First-principles data

According to r2SCAN+rVV10, La6As2P3Te (C2/m) has a Drude plasma frequency of 2.69 eV, an rms electron group velocity at E_F of 6.12 ×10⁵ m/s, an interconnect figure of merit ρλ of 42.5 ×10⁻¹⁶ Ω m², a smallest intraband plasma frequency of 2.44 eV, a maximum plasma energy ħω_p of 2.90 eV and a ρ × λ (best axis) of 37.2 ×10⁻¹⁶ Ω m².
At the r2SCAN+U level, Ba2MoO4 (Immm, No. 71) shows a Drude plasma frequency of 2.16 eV, an rms electron group velocity at E_F of 5.09 ×10⁵ m/s, an interconnect figure of merit ρλ of 53.8 ×10⁻¹⁶ Ω m², a smallest intraband plasma frequency of 0.18 eV, a maximum plasma energy ħω_p of 3.73 eV and a ρ × λ (best axis) of 18.0 ×10⁻¹⁶ Ω m².
According to r²SCAN, TiV5Pt2 (P-4m2, No. 115) has a Drude plasma frequency of 1.97 eV, an rms electron group velocity at E_F of 1.62 ×10⁵ m/s, a smallest intraband plasma frequency of 1.95 eV and a maximum plasma energy ħω_p of 1.98 eV.
According to r2SCAN+U, CrIrO4 (P2/c, No. 13) has a Drude plasma frequency of 1.57 eV, an rms electron group velocity at E_F of 1.72 ×10⁵ m/s, an interconnect figure of merit ρλ of 36.9 ×10⁻¹⁶ Ω m², a smallest intraband plasma frequency of 1.36 eV, a maximum plasma energy ħω_p of 1.88 eV and a ρ × λ (best axis) of 27.2 ×10⁻¹⁶ Ω m².
According to r²SCAN, AcAg4Cd2 (I4/mmm) has a Drude plasma frequency of 5.00 eV, an rms electron group velocity at E_F of 6.58 ×10⁵ m/s, an interconnect figure of merit ρλ of 14.1 ×10⁻¹⁶ Ω m², a smallest intraband plasma frequency of 4.86 eV, a maximum plasma energy ħω_p of 5.28 eV and a ρ × λ (best axis) of 12.0 ×10⁻¹⁶ Ω m².
According to r²SCAN, Pd2Zn13 (C2/m, No. 12) has a Drude plasma frequency of 5.79 eV, an rms electron group velocity at E_F of 9.39 ×10⁵ m/s, an interconnect figure of merit ρλ of 14.7 ×10⁻¹⁶ Ω m², a smallest intraband plasma frequency of 4.69 eV, a maximum plasma energy ħω_p of 6.62 eV and a ρ × λ (best axis) of 11.7 ×10⁻¹⁶ Ω m².
According to r²SCAN, Na2PuTiSe4 (P2/m, No. 10) has a Drude plasma frequency of 0.37 eV, an rms electron group velocity at E_F of 1.02 ×10⁵ m/s, an interconnect figure of merit ρλ of 410 ×10⁻¹⁶ Ω m², a smallest intraband plasma frequency of 0.10 eV, a maximum plasma energy ħω_p of 0.47 eV and a ρ × λ (best axis) of 272 ×10⁻¹⁶ Ω m².
According to r²SCAN, TiPdAl5 (P4/mmm) has a Drude plasma frequency of 4.32 eV, an rms electron group velocity at E_F of 5.21 ×10⁵ m/s, an interconnect figure of merit ρλ of 15.6 ×10⁻¹⁶ Ω m², a smallest intraband plasma frequency of 2.91 eV, a maximum plasma energy ħω_p of 4.88 eV and a ρ × λ (best axis) of 12.7 ×10⁻¹⁶ Ω m².
At the r²SCAN level, PtAu14In (Amm2, No. 38) shows a Drude plasma frequency of 5.81 eV, an rms electron group velocity at E_F of 8.99 ×10⁵ m/s, an interconnect figure of merit ρλ of 14.4 ×10⁻¹⁶ Ω m², a smallest intraband plasma frequency of 5.46 eV, a maximum plasma energy ħω_p of 6.30 eV and a ρ × λ (best axis) of 12.9 ×10⁻¹⁶ Ω m².
At the r²SCAN level, Y2Ru3Ge5 (Ibam, No. 72) shows a Drude plasma frequency of 1.44 eV, an rms electron group velocity at E_F of 3.37 ×10⁵ m/s, an interconnect figure of merit ρλ of 87.1 ×10⁻¹⁶ Ω m², a smallest intraband plasma frequency of 0.79 eV, a maximum plasma energy ħω_p of 1.93 eV and a ρ × λ (best axis) of 53.0 ×10⁻¹⁶ Ω m².
According to r²SCAN, Hf2NiPdCu2In2 (P-4m2, No. 115) has a Drude plasma frequency of 3.90 eV, an rms electron group velocity at E_F of 5.13 ×10⁵ m/s, an interconnect figure of merit ρλ of 17.2 ×10⁻¹⁶ Ω m², a smallest intraband plasma frequency of 3.78 eV, a maximum plasma energy ħω_p of 3.96 eV and a ρ × λ (best axis) of 16.7 ×10⁻¹⁶ Ω m².
According to r²SCAN, TaNb4Au (P2/m) has a Drude plasma frequency of 4.95 eV, an rms electron group velocity at E_F of 4.11 ×10⁵ m/s, an interconnect figure of merit ρλ of 9.20 ×10⁻¹⁶ Ω m², a smallest intraband plasma frequency of 4.27 eV, a maximum plasma energy ħω_p of 5.78 eV and a ρ × λ (best axis) of 7.05 ×10⁻¹⁶ Ω m².
According to r²SCAN, BaCo2Ga6Al3 (P6/mmm, No. 191) has a Drude plasma frequency of 3.25 eV, an rms electron group velocity at E_F of 7.49 ×10⁵ m/s, an interconnect figure of merit ρλ of 35.6 ×10⁻¹⁶ Ω m², a smallest intraband plasma frequency of 2.83 eV, a maximum plasma energy ħω_p of 3.95 eV and a ρ × λ (best axis) of 24.2 ×10⁻¹⁶ Ω m².
According to r²SCAN, LaPdZn2In (Imm2, No. 44) has a Drude plasma frequency of 5.26 eV, an rms electron group velocity at E_F of 6.01 ×10⁵ m/s, an interconnect figure of merit ρλ of 11.2 ×10⁻¹⁶ Ω m², a smallest intraband plasma frequency of 4.52 eV, a maximum plasma energy ħω_p of 5.90 eV and a ρ × λ (best axis) of 8.99 ×10⁻¹⁶ Ω m².
According to r²SCAN, A15 Mo3Ga has a Drude plasma frequency of 4.33 eV, an rms electron group velocity at E_F of 4.87 ×10⁵ m/s and an interconnect figure of merit ρλ of 13.3 ×10⁻¹⁶ Ω m².
At the r²SCAN level, CaRh3GeSi (P-6m2, No. 187) shows a Drude plasma frequency of 5.00 eV, an rms electron group velocity at E_F of 6.92 ×10⁵ m/s, an interconnect figure of merit ρλ of 14.5 ×10⁻¹⁶ Ω m², a smallest intraband plasma frequency of 2.98 eV, a maximum plasma energy ħω_p of 7.56 eV and a ρ × λ (best axis) of 6.87 ×10⁻¹⁶ Ω m².
At the r²SCAN level, Nb2MoRh9 (P4/mmm, No. 123) shows a Drude plasma frequency of 5.22 eV, an rms electron group velocity at E_F of 5.24 ×10⁵ m/s, an interconnect figure of merit ρλ of 10.1 ×10⁻¹⁶ Ω m², a smallest intraband plasma frequency of 4.84 eV, a maximum plasma energy ħω_p of 5.41 eV and a ρ × λ (best axis) of 9.34 ×10⁻¹⁶ Ω m².
According to r2SCAN+rVV10, Ag3BiTe4 (Pmn21) has a Drude plasma frequency of 1.77 eV, an rms electron group velocity at E_F of 2.49 ×10⁵ m/s, an interconnect figure of merit ρλ of 40.8 ×10⁻¹⁶ Ω m², a smallest intraband plasma frequency of 1.45 eV, a maximum plasma energy ħω_p of 2.00 eV and a ρ × λ (best axis) of 33.3 ×10⁻¹⁶ Ω m².
According to r²SCAN, Y7Ir2Te2 (Imm2, No. 44) has a Drude plasma frequency of 1.37 eV, an rms electron group velocity at E_F of 1.82 ×10⁵ m/s, an interconnect figure of merit ρλ of 52.3 ×10⁻¹⁶ Ω m², a smallest intraband plasma frequency of 0.81 eV, a maximum plasma energy ħω_p of 1.96 eV and a ρ × λ (best axis) of 28.3 ×10⁻¹⁶ Ω m².
According to r²SCAN, CaZnGe (P6_3/mmc, No. 194) has a Drude plasma frequency of 2.53 eV, an rms electron group velocity at E_F of 4.82 ×10⁵ m/s, an interconnect figure of merit ρλ of 40.5 ×10⁻¹⁶ Ω m², a smallest intraband plasma frequency of 2.23 eV, a maximum plasma energy ħω_p of 2.66 eV and a ρ × λ (best axis) of 39.4 ×10⁻¹⁶ Ω m².
According to r²SCAN, CsPd2Hg (R-3m, No. 166) has a Drude plasma frequency of 4.75 eV, an rms electron group velocity at E_F of 9.52 ×10⁵ m/s, an interconnect figure of merit ρλ of 20.9 ×10⁻¹⁶ Ω m², a smallest intraband plasma frequency of 1.64 eV, a maximum plasma energy ħω_p of 5.70 eV and a ρ × λ (best axis) of 14.6 ×10⁻¹⁶ Ω m².
At the r²SCAN level, Ba3Ag2Sn2 (C2/m) shows a Drude plasma frequency of 2.33 eV, an rms electron group velocity at E_F of 3.54 ×10⁵ m/s, an interconnect figure of merit ρλ of 35.4 ×10⁻¹⁶ Ω m², a smallest intraband plasma frequency of 1.20 eV, a maximum plasma energy ħω_p of 3.17 eV and a ρ × λ (best axis) of 20.9 ×10⁻¹⁶ Ω m².
According to r²SCAN, LaMgAg2Al2 (P-3m1) has a Drude plasma frequency of 4.59 eV, an rms electron group velocity at E_F of 5.43 ×10⁵ m/s, an interconnect figure of merit ρλ of 13.7 ×10⁻¹⁶ Ω m², a smallest intraband plasma frequency of 3.56 eV, a maximum plasma energy ħω_p of 5.02 eV and a ρ × λ (best axis) of 12.0 ×10⁻¹⁶ Ω m².
At the r²SCAN level, V5Fe4Ru (P4/mmm) shows a Drude plasma frequency of 4.69 eV, an rms electron group velocity at E_F of 3.27 ×10⁵ m/s, an interconnect figure of merit ρλ of 7.80 ×10⁻¹⁶ Ω m², a smallest intraband plasma frequency of 3.93 eV, a maximum plasma energy ħω_p of 5.03 eV and a ρ × λ (best axis) of 6.85 ×10⁻¹⁶ Ω m².